We ran r²SCAN on Sr2Cu2ZnO2Se2 [I4/mmm] and found that its dE_g/dP is 86.1 meV/GPa, its theoretical dE_g/d ln V is -6.66 eV, its theoretical volume deformation potential of the minimum direct band gap is -6.66 eV and its K is 77.4 GPa.
We ran r2SCAN+U on BiMnCr2O8 [Cmmm] and found that its 11 component of the elastic stiffness tensor in Voigt notation is 459 GPa, its 12 component of the elastic stiffness tensor in Voigt notation is 15.5 GPa, its 13 component of the elastic stiffness tensor in Voigt notation is 134 GPa, its 22 component of the elastic stiffness tensor in Voigt notation is 425 GPa, its 23 component of the elastic stiffness tensor in Voigt notation is 149 GPa and its 33 component of the elastic stiffness tensor in Voigt notation is 426 GPa.
When TlPuTeO₆ [C2/m, monoclinic] is calculated with r²SCAN, the ΔHf is -1.78 eV per atom.
We ran r²SCAN on Y₃ZrIr₄ intermetallic [P4/mmm, tetragonal] and found that its shear modulus G is 49.5 GPa, its Young's modulus is 134 GPa, its Poisson coefficient is 0.35, its D_calc is 12 g/cc, its K is 150 GPa and its universal anisotropy index (5G_V/GR + KV/KR − 6) is 0.17.
We ran r²SCAN on α-cesium bifluoride and found that its energy above hull (E_hull) is 0.0 meV/atom, its cohesive energy Ec is 3.61 eV per atom and its D_calc is 3.91 g/cc. When it is measured, the density is 3.86 g/cm³.
We ran r²SCAN on the (11-22) surface of Nb10Ge7 [P-31m] and found that its surface formation energy is 1.91 J/m^2.
When Mn₃FeIr₂ intermetallic [Amm2, orthorhombic] is calculated with r²SCAN, the volume per atom is 13.6 Å3/atom.
We ran HSE06 on Li₂TlAsBr₆ [R3̄, rhombohedral] (in the unit cell of Li₂TlSbBr₆) and found that its theoretical smallest valence-to-conduction band gap at the same k-point is 3.317 eV.